First-principles data

At the DFT (PBEsol) level, Ag_Ni in L10 NiCu (P4/mmm) (1/16 substitution) shows a substitution energy of 0.5 eV.

At the BEEF-vdW level, Cd substituting for Mg (site 1 of 4) in Mg9In2Sn (P4/mmm) (1 in 36) shows a substitution energy of 0.1 eV.